First-principles data

Ba2GeO4 (dibarium germanate) (Pna21, #33) was studied in DFT (r2SCAN), where its cell volume V equals 954.2 Å³ and its number of formula units Z equals 8.
Within MACE-MPA-0 (machine-learned potential), L10 PtCo (P4/mmm) (remark: not the ground state) is found to have a cell volume V (Z = 1) of 27.05 Å³.
Within DFT (r2SCAN), CaNb2O4 (Pbcm, #57) is found to have a cell volume V (28 atoms) of 352.2 Å³.
ordered Cd0.5Zn0.5S0.75Te0.25 (P3m1, #156) was studied in PET-OMat-S (machine-learned potential), where its cell volume V equals 202.3 Å³ and its number of atoms in the cell equals 8.
Within MACE-MPA-0 (machine-learned potential), Zr3TiO8 (I-42m) is found to have a cell volume V of 277.1 Å³ and a number of atoms in the cell of 24.
Te2O3ClF (P1) was studied in SevenNet-0+D3(BJ) (machine-learned potential), where its cell volume V equals 237.6 Å³ and its number of atoms in the cell equals 14.
Within r²SCAN+rVV10, TlPb2O2I (P21/m, #11) is found to have a cell volume V (12 atoms) of 309.5 Å³.
Within DFT (r2SCAN), La6Ag5Al (Cmmm, #65) is found to have a cell volume V (Z = 2) of 667.7 Å³ and a volume per atom of 27.82 Å³.